Computed values

r²SCAN run on RbK6Li5Ba5Zn6GeF36 (space group Cm) finished: unit cell volume = 1622 Å³, number of atoms in the cell = 120
r²SCAN run on Rb2AuI (space group Fm-3m) finished: unit cell volume = 630.3 Å³, number of formula units Z = 4
PBEsol run on CdSnSb2 (space group R3m) finished: conventional cell volume (hexagonal axes) = 412.0 Å³, number of atoms in the cell = 12
r2SCAN+rVV10 run on LiNbCl6 (space group R-3) finished: unit-cell volume (hexagonal axes) = 550.3 Å³, number of formula units Z = 3, volume per atom = 22.93 Å³
r²SCAN run on Ba4Au7ScF32 (space group P1) finished: cell volume = 737.4 Å³, number of formula units Z = 1
MACE-MPA-0 (machine-learned potential) run on VW (space group Cmmm) finished: cell volume (4 atoms) = 59.72 Å³
r²SCAN run on HfBeSi (space group P6_3/mmc) finished: unit cell volume (6 atoms) = 83.94 Å³, volume per atom = 13.99 Å³
SevenNet-0 (machine-learned potential) run on In2AgAu3Sn3 (space group P3m1) finished: conventional cell volume = 221.9 Å³, number of atoms in the cell = 9
r2SCAN+rVV10 run on Ac3Mg2Zn9 (space group Immm) finished: unit cell volume (28 atoms) = 598.9 Å³, volume per atom = 21.39 Å³
r²SCAN run on TaP (space group P-6m2) finished: volume of the unit cell (Z = 1) = 31.56 Å³, volume per atom = 15.78 Å³
PBEsol run on MnCr2SnSe6 (space group R3) finished: unit cell volume (hexagonal axes, 30 atoms) = 625.1 Å³
r²SCAN run on RhTi3Te6 (space group R-3) finished: conventional cell volume (hexagonal axes) = 733.8 Å³, number of formula units Z = 3
PBEsol run on HgIn2Se4 (space group P-42m) finished: conventional cell volume = 198.0 Å³, number of atoms in the cell = 7, volume per atom = 28.29 Å³
RPBE run on cubic Laves phase SrRh2 finished: volume of the unit cell (24 atoms) = 481.9 Å³
PET-OMat-S (machine-learned potential) run on K2MnCoF6 (space group P4/mmm) (remark: not the ground state) finished: cell volume V = 147.6 Å³, number of atoms in the cell = 10
RPBE run on ZrB12 (space group Fm-3m) finished: unit cell volume = 406.5 Å³, number of atoms in the cell = 52